Computed values

r²SCAN run on Ge5 Pt3 Sr2 (space group Ibam, orthorhombic) finished: reflectance (450 nm) = 47 %, reflectance (550 nm) = 51 %, reflectance (633 nm) = 55 %, reflectance (650 nm) = 55 %